Calculated properties

We ran HSE06 on LiAgTcBr6 (P-31c) and found that its computed lowest direct bandgap is 2.20 eV. When KLiSeO3·2H2O (P1) is calculated with HSE06, the computed Eg is 6.08 eV. When NiPt3Al (Cmcm) is calculated with r2SCAN, the closest Pt–Al contact distance is 2.58 Å and the closest Ni–Pt contact distance is 2.59 Å. When P63/mmc Nb4AlC3(0001) on F-43m ZnS(110) is calculated with r2SCAN+rVV10, the smallest cross-interface atomic separation is 2.49 Å and the interfacial dipole energy is 0.356 eV. We ran r2SCAN on Li2BaHfS4 (I-42m) and found that its main component Vzz of the EFG tensor at S is -0.99 ×10²¹ V/m², its asymmetry parameter of the electric field gradient at S is 0.42, its size of the S NMR quadrupolar coupling CQ is 1.66 MHz and its highest zero-field quadrupole resonance frequency of the S nuclei is 0.854 MHz. We ran r2SCAN on Zr6IrIn2 (P-62m) and found that its net spin moment is 0.12 μ_B/atom. We ran r2SCAN on V_Se (q = 0) in HfTi3Se (Pnma) (Se-rich limit) and found that its unrelaxed defect formation energy is 4.51 eV and its change in total magnetic moment is 3 Bohr magnetons. When RbTlWCl6 (P-31c) is calculated with HSE06, the computed lowest direct bandgap is 1.54 eV.